Q: What does r2SCAN linear response give for rhombohedral MgNi4O5 in R-3m?
A: The linear-response magnon speed is 38.8 km/s.

Task: estimate the r2SCAN linear response result for orthorhombic SrCoO2F in Pmmm.
Answer: linear-response magnon speed 24.7 km/s